formula & symmetry & method & result \\
\hline
Ag$_{2}$BaS$_{4}$Sn & I222 & PBE+D3 & cell volume (Z = 2) 392.0 Å³ \\
CaIn$_{2}$NiO$_{5}$ & Cmcm & r2SCAN+U & cell volume 430.2 Å³; number of atoms in the cell 36 \\
LuO$_{8}$ScTa$_{2}$ & P2 & DFT (PBE) & cell volume V 149.0 Å³; number of atoms in the cell 12 \\
C5H8ClNO3 & P212121 & r2SCAN+rVV10 & volume of the unit cell (72 atoms) 706.3 Å³ \\